Computed values

| compound | space group | theory | result |
|---|---|---|---|
| IrSiTe | P21/c | HSE | volume of the unit cell (12 atoms) 228.9 Å³ |
| vanadium nickel phosphide (VNi3P3) | No. 62 | r2SCAN+rVV10 | volume of the unit cell 339.6 Å³; number of formula units Z 4 |